| Compound | Space group | Method | Volume of the unit cell (4 atoms) [Å³] | Volume per atom [Å³] |
|---|---|---|---|---|
| wurtzite cadmium(II) selenide | P6_3mc, no. 186 | PBE | 119.4 | 29.84 |